1. Cu4TiGeS6 (Cm): optPBE-vdW (remark: doubtful: it includes the strain energy of another functional's geometry) ΔE_f -0.6 eV atom⁻¹
2. ScMn2Al4 (I4/mmm): DFT-r2SCAN ΔE_f -0.4 eV atom⁻¹
3. K2Li4UO6 (P-3m1): DFT-r2SCAN ΔE_f -2.3 eV atom⁻¹
4. LaAc3Si3 (R3c): HSEsol ΔE_f -0.7 eV atom⁻¹
5. Hf2AlN (Immm): DFT-HSE06 ΔE_f -0.7 eV atom⁻¹
6. C8H18N4O4 (P21/c): r²SCAN+rVV10 ΔE_f -0.1 eV atom⁻¹
7. ZnAl2SnO6 (R3), R3 order with 23% unlike pairs: DFT-r2SCAN ΔE_f -2.5 eV atom⁻¹
8. CaCuTeF (P4/nmm): DFT-r2SCAN ΔE_f -2.1 eV atom⁻¹
9. MoP4 (C2/c): DFT-r2SCAN ΔE_f -0.4 eV atom⁻¹
10. Ti4ZnRh (P4/mmm), 1 + 1 superlattice: PET-MAD-S 1.6 (machine-learned potential) ΔE_f -0.4 eV atom⁻¹
11. PtV2Te3 (P3m1): r²SCAN+rVV10 ΔE_f -0.5 eV atom⁻¹
12. RhCo3Pt2 (P2/m): DFT-PBEsol ΔE_f 0.0 eV atom⁻¹
13. ordered W0.5Mo0.5Pt (Pmm2): DFT-HSE06 (remark: doubtful: it includes the strain energy of another functional's geometry) ΔE_f -0.3 eV atom⁻¹
14. SrZrAg2Zn2 (P-3m1): DFT-r2SCAN ΔE_f -0.2 eV atom⁻¹
15. LiS8 (C2/m): HSE06+D3(BJ) ΔE_f -0.2 eV atom⁻¹
16. PbFeO(BO3) (Pnma): MS2 ΔE_f -1.8 eV atom⁻¹
17. BaS3 (P-421m): DFT-r2SCAN ΔE_f -1.3 eV atom⁻¹
18. Ga3Al2As4Sb (Cm): PET-MAD-S 1.6 (machine-learned potential) ΔE_f -0.4 eV atom⁻¹
19. AgIn2 (P4/mmm): DFT-r2SCAN ΔE_f 0.0 eV atom⁻¹
20. Fr3Ca2At2Br5 (I4/mmm): r²SCAN+rVV10 ΔE_f -2.0 eV atom⁻¹
21. TaWC2 (Imm2): DFT-r2SCAN ΔE_f -0.2 eV atom⁻¹
22. CrPd5As (P4/mmm): PET-OMat-S (machine-learned potential) (remark: not the ground state) ΔE_f -0.2 eV atom⁻¹
23. V7Tc7Ni3Al4B14 (Amm2): DFT-r2SCAN ΔE_f -0.7 eV atom⁻¹
24. CaGa3Al (I4mm): DFT-HSE06 (remark: doubtful: it includes the strain energy of another functional's geometry) ΔE_f -0.3 eV atom⁻¹
25. InB2N2Sb (P3m1): rev-vdW-DF2 ΔE_f 0.4 eV atom⁻¹
26. C26H32Cd2N6O12 (P-1): r²SCAN+rVV10 ΔE_f -0.4 eV atom⁻¹
27. Cu3Ag (Pmmn): DFT-PBEsol ΔE_f 0.1 eV atom⁻¹
28. Mn2NiZnC (P4/mmm): DFT-PBEsol ΔE_f -0.1 eV atom⁻¹
29. CoNi5Ir6 (Immm): DFT-r2SCAN ΔE_f 0.1 eV atom⁻¹
30. Rb3PdF5 (P4/mbm): DFT-r2SCAN ΔE_f -2.5 eV atom⁻¹
31. Sr2IrH5 (I4mm): DFT-PBEsol ΔE_f -0.6 eV atom⁻¹
32. PbSbO2I (Cmcm): DFT-r2SCAN ΔE_f -1.2 eV atom⁻¹